Computed values

With r²SCAN, we obtain for Hf₃Ni₇P₄ in C2/m an interband imaginary permittivity ε″ at 0.5 eV of 52, an interband imaginary permittivity ε″ at 0.75 eV of 35, an interband imaginary permittivity ε″ at 1 eV of 26, an interband imaginary permittivity ε″ at 1.25 eV of 26, an interband imaginary permittivity ε″ at 1.5 eV of 24 and an interband imaginary permittivity ε″ at 2 eV of 20.
With r²SCAN, we obtain for Heusler TmAu2In in Fm-3m a volume-specific absorption cross-section σ_abs/V of a small sphere in H₂O (400–700 nm) of 29 μm²/μm³ and a volume-specific absorption cross-section σ_abs/V of a small sphere in H₂O (700–1350 nm) of 2.7 μm²/μm³.
Calculations on Sr₂Ir₂CuSi₃ in Amm2 with r²SCAN yield a volume-specific absorption cross-section σ_abs/V of a small sphere in H₂O (400–700 nm) of 21 μm²/μm³ and a volume-specific absorption cross-section σ_abs/V of a small sphere in H₂O (700–1350 nm) of 4.7 μm²/μm³.
With HSE06, we obtain for NbFeAs in F-43m a computed smallest direct gap of 2.27 eV and a computed band gap including spin-orbit coupling of 1.35 eV.
With r²SCAN, we obtain for Ba3Sr2Pt in Immm a mean Bader basin volume V_Bader of Ba of 43.7 Å^3, a mean Bader basin volume V_Bader of Sr of 72.1 Å^3 and a mean Bader basin volume V_Bader of Pt of 44.4 Å^3.
Calculations on GdNi₂B₂C (gadolinium nickel borocarbide) in I4/mmm with r²SCAN yield a lowest optical phonon frequency at Γ (imaginary shown as negative) of 124.9 cm-1.
Calculations on BaTiV₂O₈ in P3̄m1 with r²SCAN yield an energy spacing of the two uppermost valence bands of 0.20 eV.
With r²SCAN, we obtain for Pd7Al3 in C2/m a real part of the dielectric constant at a wavelength of 633 nm of -6.6 and an absorptive part ε2 of the complex permittivity for 633 nm light of 21.
With r²SCAN, we obtain for HfNiPd in I4mm an incompressibility of 170 GPa.
Calculations on Mg₆InSn₂ in Immm with r²SCAN yield a Drude plasma energy ħΩ_p of 7.61 eV, a √⟨v_F²⟩ of 11.0 ×10⁵ m/s, a bulk resistivity × electron mean free path of 10.2 ×10⁻¹⁶ Ω m², an ωp,min of 6.48 eV, a maximum Drude plasma frequency of 8.31 eV and a resistivity–mean free path product along the best axis of 8.83 ×10⁻¹⁶ Ω m².
In the lab, CuSiO3·H2O (R-3) shows a formation enthalpy of -324.8 kcal/mol for CuSiO3(H2O) (dioptase). Calculations on CuSiO₃·H₂O in R3̄ with vdW-DF-cx yield a formation energy from the elements of -1.56 eV atom⁻¹.
With r²SCAN, we obtain for CsK₂Sc(PO₄)₂ in P3̄m1 an incompressibility of 69 GPa.